Computed values

| compound | space group | method | result |
|---|---|---|---|
| AuTiF6 | P-1 | r2SCAN+U+rVV10 | elastic constant (C44) 17.1 GPa; elastic constant (C55) 30.1 GPa; elastic constant (C66) 15.6 GPa; elastic constant (C14) 14.4 GPa; elastic constant (C15) -7.5 GPa; elastic constant (C16) 5.0 GPa |
| Ca2V2O7 | P-1 | r²SCAN | elastic constant (C45) -4.4 GPa; elastic constant (C46) -3.6 GPa; elastic constant (C56) 0.0 GPa |
| KTbP4O12 | P2_1 | r²SCAN | elastic constant (C44) 32.5 GPa; elastic constant (C55) 55.5 GPa; elastic constant (C66) 43.9 GPa; elastic constant (C15) -8.7 GPa; elastic constant (C25) -13.5 GPa; elastic constant (C35) 2.3 GPa |
| ordered Sb2Se2.25S0.75 | P-1 | r2SCAN+rVV10 | elastic constant (C45) -0.2 GPa; elastic constant (C46) -0.2 GPa; elastic constant (C56) -0.7 GPa |
| La3Co4 | Immm | r²SCAN | elastic constant (C11) 102 GPa; elastic constant (C12) 40.9 GPa; elastic constant (C13) 51.7 GPa; elastic constant (C22) 97.6 GPa; elastic constant (C23) 51.0 GPa; elastic constant (C33) 59.1 GPa |
| Ca5Mg4Rh4 | I4/m | r²SCAN | elastic constant (C16) 5.2 GPa |
| Ba2Co2ClF7 | P2_1/m | r2SCAN+U | elastic constant (C46) -3.8 GPa |
| HfP2 | Pnma | r²SCAN | elastic constant (C44) 71.2 GPa; elastic constant (C55) 101 GPa; elastic constant (C66) 116 GPa |
| MgCoPdO4 | Imma | r2SCAN+U | elastic constant (C44) 62.3 GPa; elastic constant (C55) 65.1 GPa; elastic constant (C66) 30.4 GPa |
| Cs4ZnO3 | P2_1/c | r2SCAN+rVV10 | elastic constant (C46) 0.0 GPa |
| Ho2Au | Pnma | r²SCAN | elastic constant (C44) 35.8 GPa; elastic constant (C55) 12.8 GPa; elastic constant (C66) 34.9 GPa |
| ordered Mg0.125Zn0.875O | P3m1 | r²SCAN | elastic constant (C11) 208 GPa; elastic constant (C12) 126 GPa; elastic constant (C13) 111 GPa; elastic constant (C33) 212 GPa; elastic constant (C44) 39.6 GPa; elastic constant (C14) -0.3 GPa |